DFT results

* La₂Te₄SO₁₄ [P1̄, #2]: r2SCAN ΔE_hull 0.0 meV atom⁻¹, cohesive energy 4.76 eV atom⁻¹, volumetric mass density 5.26 g/cc, formation energy with SOC -1.904 eV atom⁻¹
* Na3Ag3W2O6F6 [R-3]: r2SCAN ΔE_hull 0.0 meV atom⁻¹, cohesive energy 4.71 eV atom⁻¹, volumetric mass density 5.97 g/cc, formation energy with SOC -2.202 eV atom⁻¹
* Rb6H4S [Cmcm]: r2SCAN+rVV10 ΔE_hull 26 meV atom⁻¹, cohesive energy 2.09 eV atom⁻¹, volumetric mass density 2.85 g/cc
* Co₅(P₂O₇)₄ [P1̄, #2]: r2SCAN+U ΔE_hull 132 meV atom⁻¹, volumetric mass density 3.26 g/cc
* CoReF₆ [R3̄, #148]: r2SCAN+U ΔE_hull 0.0 meV atom⁻¹, volumetric mass density 5.75 g/cc, formation energy with SOC -2.345 eV atom⁻¹
* NaCr(SO₄)₂ [P3̄, #147]: r2SCAN+U ΔE_hull 23 meV atom⁻¹, volumetric mass density 3.08 g/cc
* KSc(SO₄)₂ [P3̄m1, #164]: r2SCAN ΔE_hull 13 meV atom⁻¹, cohesive energy 4.99 eV atom⁻¹, volumetric mass density 2.55 g/cc [experiment: KSc(SO4)2 (monoclinic, KFe(SO4)2 type, C2/m): density 2.49 g/cm³ (directly measured density)]
* Ba₂LaAlSe₅ [Cmc2₁, #36]: r2SCAN+rVV10 ΔE_hull 26 meV atom⁻¹, cohesive energy 4.91 eV atom⁻¹, volumetric mass density 5.08 g/cc